DFT results

formula, space group, theory, VB effective density of states at 300 K [cm^-3], separation of the two highest valence bands in the VBM spin channel [eV], energy separation between the spin-up and spin-down valence-band maxima [eV]
Bi25FeO39, No. 1, r2SCAN+U, 8.4e+19, 0.00, 0.04
monoclinic Li3CrF6, -, r2SCAN+U, 1.1e+21, 0.00, 2.14
ZnNiFe4O8, No. 160, r2SCAN+U, 6.3e+20, 0.00, 0.50
BaBe2MnCl8, No. 148, r2SCAN+U, 2.8e+20, 0.00, 0.46